According to r2SCAN+rVV10, Fd-3m YPt2(100) on Pnma Sr2Sn(001) (remark: this method failed a lab check: work of separation) has an ideal work of separation (W_sep) of 1.93 J/m2.
According to r2SCAN+rVV10, body-centered tetragonal In(101) on a hexagonal HfB2(10-11) substrate has an ideal work of separation (W_sep) of 1.93 J/m2, a smallest cross-interface atomic separation of 2.34 Å and a Φ(In) − Φ(HfB2) of -0.39 eV.
At the r2SCAN+rVV10 level, rhombohedral AlF3(01-12) on a tetragonal MgF2(100) substrate shows an ideal work of separation (W_sep) of 1.26 J/m2, a smallest cross-interface atomic separation of 1.78 Å and an interface dipole of 1.96 eV.
According to r2SCAN+rVV10, face-centered cubic Ag(100) on a cubic BaNbO3(100) substrate has an ideal work of separation (W_sep) of 1.29 J/m2, a smallest cross-interface atomic separation of 2.52 Å and a Φ(Ag) − Φ(BaNbO3) of 1.83 eV.